Simulation summary

Lu3Rh2In3 (space group P-62m); DFT (r2SCAN); shear modulus: 42 GPa; Young modulus: 111 GPa